Calculated properties

crystal & symmetry & functional & result \\
\hline
KIn2GaI4 & P2/m & GGA-PBEsol & unit cell volume (Z = 1) 310.9 Å³ \\
CsBrCl2 (cesium bromodichloride) & Pa-3, No. 205 & r2SCAN+rVV10 & cell volume V (16 atoms) 584.8 Å³; volume per atom 36.55 Å³ \\
GaAlP2 & P-4m2, No. 115 & GGA-PBE & volume of the unit cell 83.75 Å³; number of atoms in the cell 4 \\
InB3P2Sb2 & P3m1 & HSE & cell volume (8 atoms) 143.7 Å³ \\
BaNiO2 & Cmcm, No. 63 & GGA-PBE & cell volume (16 atoms) 257.4 Å³ \\
Y4GeS3 & R-3m, No. 166 & r²SCAN & unit cell volume (hexagonal axes, Z = 3) 537.1 Å³ \\
InGa3Al2N6 & Cm, No. 8 & SevenNet-0 (machine-learned potential) & unit cell volume (24 atoms) 288.5 Å³; volume per atom 12.02 Å³ \\
Lu2MgTiO6 & Cm, No. 8 & r2SCANh & cell volume V 726.6 Å³; number of atoms in the cell 60 \\
Ru3RhAl4 & Cmmm, No. 65 & PET-OMat-S (machine-learned potential) & conventional cell volume (16 atoms) 216.5 Å³ \\
HfTiCoIn & P4mm, No. 99 & SevenNet-l3i5 (machine-learned potential) & unit cell volume 70.51 Å³; number of formula units Z 1; volume per atom 17.63 Å³ \\
paramontroseite vanadium(IV) oxide & - & r²SCAN & unit cell volume 126.6 Å³; number of formula units Z 4 \\
LuNiC2 & P4/nmm, No. 129 & GGA-PBEsol & unit-cell volume (Z = 2) 85.12 Å³ \\
SnNb2SeS4 & P-1, No. 2 & r2SCAN+rVV10 & cell volume V 694.7 Å³; number of atoms in the cell 32 \\
LuCuGa3 & I4mm, No. 107 & BEEF-vdW & unit cell volume (10 atoms) 180.1 Å³ \\
KPbAlCl6 & P312, No. 149 & r2SCAN+rVV10 & cell volume (Z = 1) 259.9 Å³; volume per atom 28.88 Å³ \\
NiPtAu & I4mm & r²SCAN & volume of the conventional unit cell (Z = 2) 87.36 Å³ \\
Co4GeSi3 & R3, No. 146 & GFN1-xTB (tight binding) & volume of the conventional unit cell (hexagonal axes) 278.1 Å³; number of formula units Z 3 \\
ThTc2Al3 & P6/mmm, No. 191 & GGA-PBE & unit cell volume (Z = 1) 108.3 Å³; volume per atom 18.05 Å³ \\
Cr2Ir & Cmcm & BEEF-vdW & volume of the unit cell (Z = 4) 153.7 Å³ \\
TmMoO4 & C2/c, No. 15 & r2SCAN+U & volume of the unit cell (24 atoms) 281.8 Å³; volume per atom 11.74 Å³ \\
Sr2ZnBeO4 & I-4, No. 82 & r²SCAN & volume of the unit cell (Z = 2) 203.2 Å³ \\
MnFePdNi & Ama2, No. 40 & GGA-PBE & cell volume (16 atoms) 211.6 Å³ \\
TlZnMoO4(OH) & Pna21 & r2SCAN+rVV10 & cell volume V 1031 Å³; number of formula units Z 8 \\
Zn5S2Se2Te & R3m, No. 160 & GGA-PBE & volume of the unit cell (hexagonal axes) 700.8 Å³; number of formula units Z 3 \\
KBaGdMo3O12 & C2, No. 5 & r²SCAN & unit cell volume (Z = 4) 1091 Å³ \\
SnO2 (tin(IV) oxide) & P6222, No. 180 & revPBE & cell volume V (9 atoms) 210.1 Å³; volume per atom 23.34 Å³ \\
RhPdBi & P4/nmm, No. 129 & r²SCAN & unit-cell volume (6 atoms) 112.9 Å³ \\
C2HgN2S2 & C2/m, No. 12 & rev-vdW-DF2 & cell volume 273.3 Å³; number of formula units Z 2 \\
KP6 & Pm-3m, No. 221 & LDA & unit cell volume (Z = 1) 194.7 Å³ \\
WMo2 & P-3m1, No. 164 & MACE-MPA-0 (machine-learned potential) & cell volume V (Z = 1) 47.40 Å³; volume per atom 15.80 Å³ \\
Pt5SnP & P4/mmm, No. 123 & r²SCAN & unit cell volume 111.2 Å³; number of formula units Z 1; volume per atom 15.89 Å³ \\
Cd2Ta2O7 (cadmium pyrotantalate) & Fd-3m, No. 227 & MS1 & cell volume V (88 atoms) 1141 Å³ \\